DFT results

Task: estimate the HSE06+D3 result for Br3CF3Ge (C2/m, #12).
Answer: mean first-shell distance at the Br site 2.268 Å

Task: estimate the r²SCAN result for B-type Gd2O3.
Answer: density-of-states mass of conduction electrons 1.4 m_e, electron effective density of states (Nc) at 300 K 4.3e+19 per cm³, splitting between the lowest CB and the next like-spin CB 0.28 eV, hole effective mass 3.0 m_e, valence-band density-of-states effective mass 5.0 m_e and effective density of states at the valence band edge at 300 K 2.8e+20 per cm³

Task: estimate the r²SCAN+rVV10 result for the trigonal TiTe2(0001)/rhombohedral AgInO2(01-12) interface (remark: this method failed a lab check: work of separation).
Answer: work of interfacial separation 0.520 J m-2

Q: What does HSE06 give for cubic F6Mo?
A: The theoretical bandgap energy is 6.08 eV.

Q: What does r²SCAN+rVV10 give for PbTe3 (I4/mmm)?
A: The mean Bader atomic volume of lead is 27.7 Å^3 and the mean Bader atomic volume of tellurium is 34.7 Å^3.

Task: estimate the r²SCAN+rVV10 result for La7NBr12 (R-3).
Answer: DOS(E_F) 0.35 per eV per atom

Q: What does r²SCAN give for Au2Ga8Pt3 (Cmmm, #65)?
A: The DOS(E_F) is 0.30 per eV per atom.

Q: What does r²SCAN+rVV10 give for RbKPaCl6 (P-31c)?
A: The occupied Pa 5f band center relative to the valence band maximum is -1.63 eV, the number of electrons in occupied 3p states per Cl atom is 5.4 and the occupied Cl 3p band center relative to the valence band maximum is -4.01 eV.

Task: estimate the r²SCAN and r²SCAN+rVV10 result for LiAsF6·3H2O (P6_3mc, #186) (remark: signs depend on the cell's orientation).
Answer: electronic part of the linear electro-optic coefficient r33 0.53 pm/V, electronic part of the linear electro-optic coefficient r13 0.17 pm/V and electronic part of the linear electro-optic coefficient r51 0.18 pm/V

Q: What does r²SCAN+rVV10 give for ML MoTe2 on a PdTe2 electrode?
A: The unrelaxed work of adhesion is 0.287 J m-2, the vertical separation d_z at the interface is 3.649 Å, the contact work function is 4.797 eV and the shift of the vacuum level caused by the 2D overlayer is -0.257 eV.

Q: What does r²SCAN+rVV10 give for the AlB2-type YbSi2(10-11)/trigonal La2O3(0001) interface?
A: The minimum interfacial distance is 1.73 Å and the interface dipole (ID) is 1.47 eV.

Q: What does GW (G0W0@HSE06) give for As4TeO13 (Imma) (start: HSE06)?
A: The theoretical bandgap energy is 4.15 eV.

Task: estimate the r²SCAN result for the (11-20) surface of Co7Ni2 (P-31m) (8.5 Å film).
Answer: average nearest-neighbour interatomic distance 2.397 Å, slab thickness d between the centres of the outermost atoms 7.595 Å and shortest nearest-neighbor distance 2.365 Å

Task: estimate the r²SCAN+rVV10 result for C12H14BrCuN2 (P-1, #2).
Answer: mean Bader effective charge Q_B of N -1.32 e, mean Bader effective charge Q_B of H 0.06 e, mean Bader effective charge Q_B of Cu 0.61 e, mean Bader effective charge Q_B of C 0.15 e and mean Bader effective charge Q_B of Br -0.70 e

Task: estimate the r²SCAN with HSE06 band edges result for a tin-on-antimony substitution (SnSb) in Na3O3Sb (I-43m, #217) (remark: further charges may be stable).
Answer: acceptor ionization energy (1-/0) 2.13 eV and (1-/0) CTL below the CBM 1.96 eV

Q: What does r²SCAN give for AlO4V (C2/m, #12) (absolute temperature 300 K)?
A: The median MFP of heat-carrying phonons is 57 nm, the median group speed of heat-conducting phonon modes is 4.5 km s⁻¹ and the median phonon lifetime (heat-carrying modes) is 11 ps.

Task: estimate the r²SCAN+U result for SrCdMn2F8 (Cmmm).
Answer: theoretical bandgap energy 2.96 eV

Q: What does r²SCAN+rVV10 give for Br2OTa (C2/m, #12)?
A: The hole effective mass at 7 degrees from the crystallographic c direction is 3.6 m_e, the m_h* (7° from a*) is 4.9 m_e and the b-axis hole effective mass is 30 m_e.

Q: What does HSE06 give for B4CaV (P6/mmm, #191) (remark: without LO-TO splitting)?
A: The ω_max(Γ) is 843 cm⁻¹.

Q: What does r²SCAN give for Cu3LiMnSe4 (P-43m, #215)?
A: The spontaneous magnetization is 0.19 T and the spin polarisation at the Fermi level is 97 %.

Q: What does r²SCAN give for GaNSc3 (Cmcm, #63)?
A: The B_0 is 108 GPa.

Q: What does r²SCAN give for Ba2In3Sn (Cm, #8)?
A: The electric field gradient (EFG) V_zz at tin nuclei is -5.36 ×10²¹ V/m² and the Sn-site field-gradient asymmetry parameter is 0.70.

Q: What does r²SCAN give for Ga2In2Zn (P4/mbm, #127)?
A: The mean Bader atomic volume of zinc is 18.3 Å^3, the mean Bader atomic volume of indium is 24.9 Å^3 and the mean Bader atomic volume of gallium is 19.4 Å^3.

Q: What does r²SCAN+rVV10 give for C12H17NO6 (P2_1, #4)?
A: The number of electrons in occupied 2p states per C atom is 2.7, the occupied C 2p band center relative to the valence band maximum is -4.46 eV, the number of electrons in occupied 1s states per H atom is 0.6, the occupied H 1s band center relative to the valence band maximum is -5.45 eV, the number of electrons in occupied 2p states per O atom is 4.7 and the occupied O 2p band center relative to the valence band maximum is -3.35 eV.

Task: estimate the r²SCAN with HSE06 band edges result for antisite indium on the silicon sublattice (InSi) in thortveitite-type In2O7Si2.
Answer: zero-phonon line for electron capture in charge state 0 3.25 eV, relaxation energy E_rel (electron capture, initial charge 0) 1.28 eV, mean energy of the phonons coupled to electron capture by a center of charge 0 55 meV, lower bound on the Huang–Rhys factor S for electron capture in charge state 0 23.2, classical barrier height E_b for radiationless electron capture at defect charge 0 0.76 eV and PL peak position for radiative electron capture by the 0 charge state 1.97 eV

Q: What does r²SCAN give for Ge5TeY8 (I-4, #82)?
A: The mean Bader effective charge Q_B of Y is 1.56 e, the mean Bader effective charge Q_B of Ge is -2.19 e and the mean Bader effective charge Q_B of Te is -1.58 e.

Task: estimate the r²SCAN result for TaGa3 (I4/mmm).
Answer: λ 0.16, partial λ of the lowest three phonon branches relative to λ_tot 31 %, SC transition temperature (Tc) 0.00 K, superconducting critical temperature T_c (anisotropic calculation) 0.00 K, electronic specific heat coefficient γ including electron-phonon enhancement 1.8 mJ/(K² mol of formula units) and N(E_F) for both spins 0.16 per eV per atom

Q: What does r²SCAN+U give for FeMnO8V2 (P1, #1)?
A: The E_form is -2.08 eV per atom.

Task: estimate the HSE06 result for a fluorine-on-oxygen substitution adjacent to a germanium-on-lanthanum substitution (FO–GeLa) in hexagonal La2O3 (P-3m1, #164).
Answer: metastable (4-/3-) CTL above the VBM 4.23 eV and metastable (4-/3-) CTL below the CBM 1.08 eV

Q: What does r²SCAN give for O3Ti5Zr (P31m, #157)?
A: The density of states within about 0.2 eV of the Fermi energy is 0.317 states/eV per atom.

Q: What does r²SCAN+U give for Bi2FeO8Pd3 (P-1, #2) (absolute temperature 600 K) (remark: metallic, and in good metals electrons carry most of the heat; the lattice part leaves out scattering by electrons, so may be too high)?
A: The lattice thermal conductivity (k_L) is 2.4 W m⁻¹ K⁻¹, the phonon thermal conductivity of the isotopically pure crystal is 2.4 W m⁻¹ K⁻¹, the phonon thermal conductivity for a grain size of 100 nm is 2.0 W m⁻¹ K⁻¹, the phonon thermal diffusivity is 0.78 mm²/s, the isochoric volumetric heat capacity is 3.08 MJ/(m³ K) and the specific-heat-weighted anharmonic phonon linewidth in percent of frequency is 3.7.

Task: estimate the r²SCAN result for SrCa5Se6 (C2/m).
Answer: r²SCAN energy gap without spin-orbit interaction 2.51 eV